Q: What does r²SCAN+rVV10 give for CoGd6Cl10 [P-1, #2]?
A: The elastic tensor component C24 is -4.4 GPa, the elastic tensor component C25 is -2.8 GPa, the elastic tensor component C26 is -9.9 GPa, the elastic tensor component C34 is -7.9 GPa, the elastic tensor component C35 is -9.7 GPa and the elastic tensor component C36 is 6.4 GPa.

Task: estimate the DFT-r2SCAN result for BiCuYb [P63mc, #186].
Answer: elastic tensor component C11 111 GPa, elastic tensor component C12 51.2 GPa, elastic tensor component C13 39.5 GPa, elastic tensor component C33 67.3 GPa and elastic tensor component C44 45.3 GPa

Task: estimate the DFT-r2SCAN result for B20 BeAu.
Answer: elastic tensor component C11 224 GPa, elastic tensor component C12 128 GPa and elastic tensor component C44 49.8 GPa

Q: What does DFT-r2SCAN give for NaBiWO8Se [I-4, #82]?
A: The elastic tensor component C11 is 130 GPa, the elastic tensor component C12 is 62.3 GPa, the elastic tensor component C13 is 54.8 GPa, the elastic tensor component C33 is 129 GPa, the elastic tensor component C44 is 29.8 GPa and the elastic tensor component C66 is 39.5 GPa.